Simulation summary

crystal & space group & functional & result \\
\hline
Ni$_2$ScTaO$_6$ & R3 & r2SCAN+U & mean phonon frequency (Ni) 216 cm-1; mean phonon frequency (Sc) 282 cm-1; mean phonon frequency (Ta) 171 cm-1; mean phonon frequency (O) 449 cm-1 \\
delafossite silver indium oxide & - & DFT-r2SCAN & mean phonon frequency (Ag) 105 cm-1; mean phonon frequency (In) 174 cm-1; mean phonon frequency (O) 435 cm-1 \\